| compound | space group | system | functional | remark | result |
|---|---|---|---|---|---|
| Lu₄CS₃ | #139 | at the lattice parameters of Sc₄CS₃ | N12 | - | density of states within about 0.2 eV of the Fermi level 0.237 states/eV per atom |
| GaCrSe₃ | #62 | - | r2SCAN and PBEsol+U | - | highest polar longitudinal frequency 297 cm-1 |
| AgCu₂ThCl₈ | #2 | - | r2SCAN+rVV10 shifted to the HSE06 gap | - | computed onset above band gap 0.00 eV; onset of direct absorption at 10 per μm 1.06 eV; direct absorption at 589 nm 0.65 per μm; efficiency of an ideal solar cell 0.5 μm thick by direct absorption 24.3 % |
| Sr2Rh3Ge | R-3m | - | r2SCAN | - | shear modulus 44.7 GPa; Young's modulus 118 GPa; Poisson ratio 0.32; density 8.11 g/cm³; hydrostatic bulk modulus 108 GPa; universal anisotropy index 0.50 |
| 77SiO₂·23TiO₂ glass | - | - | r2SCAN+rVV10 | a learned potential made the glass; this method failed its lab check; its conductivities tend to be low | Allen-Feldman thermal conductivity at 300 K 0.870 W/(m K); thermal diffusivity at 300 K 0.497 mm²/s |
| AgInTeS | Cc | - | GW (G₀W₀@r2SCAN) | - | quasiparticle weight at valence top 0.75; quasiparticle weight at conduction bottom 0.78 |
| MnNi₆Zn | #123 | - | r2SCAN | - | nearest neighbours (Ni–Zn) 2.49 Å; nearest neighbours (Mn–Ni) 2.50 Å; nearest neighbours (Ni–Ni) 2.50 Å |
| Nb₃MoB₈ | #191 | - | r2SCAN | - | mass that the first step takes up as Mg 3.2 % |
| monoclinic Sb₂AsS₂(201̄) on cubic germanium telluride (100) | - | - | r2SCAN+rVV10 | - | work of separation 0.40 J/m²; shortest distance across 3.19 Å; interface dipole 0.10 eV |
| GaBr (gallium(I) bromide) | #12 | - | r2SCAN+rVV10 | - | energy above hull 29 meV/atom; cohesive energy 2.86 eV/atom; density 3.97 g/cm³ |
| InGa5Sb29 | P3m1 | - | PBEsol | - | energy of formation 0.0 eV per atom |
| Bi₂Mg₄O₉ | #165 | Li substituting for Mg, 4d (1/3, 2/3, z) with z = 0.31 | DD-RSH-CAM | - | transition level above valence band (+3/+2) 0.71 eV; transition level below conduction band (+3/+2) 3.29 eV; transition level above valence band (0/-1) 2.08 eV; transition level below conduction band (0/-1) 1.92 eV |
| Hf₂Sn | #65 | - | r2SCAN | - | volume 22 Å³ per atom |
| cubic strontium stannate | - | - | r2SCAN shifted to the HSE06 gap | - | refractive index at long wavelengths 1.89; electronic permittivity 3.59; refractive index at 589 nm 1.93; Abbe number 36; onset of direct absorption at 1 per μm 3.99 eV; computed onset above band gap 0.84 eV |
| Ba2CaB2S6 | C2/m | - | r2SCAN + spin-orbit coupling | - | r2SCAN gap with the coupling 2.54 eV |
| Sc4SnSbN2 | P-6m2 | - | r2SCAN | - | states at the Fermi level per eV per atom of its element (Sc 3d) 0.79; states at the Fermi level per eV per atom of its element (Sn 5s) 0.017; states at the Fermi level per eV per atom of its element (Sn 5p) 0.17; states at the Fermi level per eV per atom of its element (Sb 5s) 0.021; states at the Fermi level per eV per atom of its element (Sb 5p) 0.48; states at the Fermi level per eV per atom of its element (N 2p) 0.045 |